crystal  space group  system  theory  largest principal static electronic refractive index n(0)  WDD single-effective-oscillator energy Eo [eV]
Cs2SiSe3  C2/m  -  r2SCAN+rVV10 with the gap of HSE06, with independent particles  2.07  6.8
RuSi2  Cmce, #64  gap: G0W0  r2SCAN with the gap of G0W0 from r2SCAN, with independent particles  4.21  3.5